Computed values

| Compound | Symmetry | Theory | Result |
|---|---|---|---|
| TbFe3(BO3)4 | R32 | r2SCAN+U | largest spin moment within a sphere without 4f moments 4.04 μB |
| Sm<sub>6</sub>Co<sub>2</sub>In | No. 71 | r²SCAN | largest spin moment within a sphere without 4f moments 1.12 μB |
| orthoferrite TbFeO<sub>3</sub> | - | r2SCAN+U | largest spin moment within a sphere without 4f moments 3.93 μB; mean spin splitting in the top 1 eV of filled states 0.017 eV; mean spin splitting in the bottom 1 eV of empty states 0.006 eV; best other order less best altermagnet 29 meV per magnetic atom |